compound  space group  functional  α_a (300 K) [ppm/K]  axial thermal expansivity (1/b)(db/dT) at 300 K [ppm/K]  α_c(300 K) [ppm/K]
Hf₃Te₂ (hafnium telluride)  I4/mmm  r²SCAN+rVV10  9.3  9.3  11.7
CaIr₂Ge₂ (calcium iridium germanide)  I4/mmm  r2SCAN meta-GGA  7.1  7.1  14.3